First-principles data

Task: estimate the HSE06 result for ordered Ba₁.₅Sr₀.₅SiO₄ (Amm2, #38).
Answer: calculated Eg (direct) 4.990 eV

Q: What does LDA give for BeO (P42/mnm)?
A: The calculated Eg (direct) is 7.410 eV.
When BeO (P63mc) is measured, the band gap is 10.6 eV.

Q: What does vdW-DF-cx give for Pb5SSe3Te (I4mm)?
A: The calculated Eg (direct) is 0.335 eV.

Q: What does HSE06 give for Ga₂Sc₂Y₃N₇ (I4/mmm, #139) (fixed Y₃Sc₂In₂N₇ cell)?
A: The calculated Eg (direct) is 1.138 eV.

Q: What does HSE06 give for SrPbF₆ (strontium hexafluoroplumbate(IV)) (R3̄, #148)?
A: The calculated Eg (direct) is 6.237 eV, the VRH shear modulus G is 16.88 GPa, the E_Hill is 43.75 GPa, the elastic tensor component C11 is 58.66 GPa, the elastic tensor component C12 is 14.94 GPa and the elastic tensor component C13 is 32.36 GPa.

Task: estimate the r²SCAN result for HgScCsBr₆ (P312, #149) (at p = 1 GPa).
Answer: calculated Eg (direct) 2.433 eV

Task: estimate the TASK result for SO₃ (sulfur(VI) oxide) (Pnna, #52).
Answer: calculated Eg (direct) 3.724 eV

Task: estimate the r2SCAN0 result for C₈H₆BrN₃O₂ (P1̄, #2) (at p = 1 GPa).
Answer: calculated Eg (direct) 4.834 eV